ScZrCr4 [I-4m2] | DFT-r2SCAN (remark: The state that began with all its spins parallel has lost its moments, and lies 178 meV per spin above this order in r2SCAN, which is far less than parallel spins do in the model. So its spins don't follow the model, and none of these values can be relied on) | T<sub>MFA</sub> 1660 K | Curie–Weiss temperature -3040 K | magnon energy bandwidth 513 meV | minimum spin-wave velocity 83 km/s
RhPt<sub>3</sub> [P4/mmm] | DFT-r2SCAN | T<sub>MFA</sub> 693 K | Curie–Weiss temperature 676 K | magnon energy bandwidth 709 meV
SrMnPtO<sub>6</sub> [P312] | DFT-r2SCAN | T<sub>MFA</sub> 568 K | Curie–Weiss temperature -531 K | maximum spin-wave velocity 15 km/s | minimum spin-wave velocity 2.7 km/s
Ca<sub>6</sub>RuO<sub>8</sub> [Fm-3m] | DFT-r2SCAN | T<sub>MFA</sub> 7.4 K | Curie–Weiss temperature -22 K | magnon energy bandwidth 5.5 meV | maximum spin-wave velocity 3.9 km/s | minimum spin-wave velocity 2.7 km/s
Bi<sub>4</sub>FeS<sub>7</sub> [C2/m] | DFT-r2SCAN | T<sub>MFA</sub> 127 K | Curie–Weiss temperature -47 K | magnon energy bandwidth 22 meV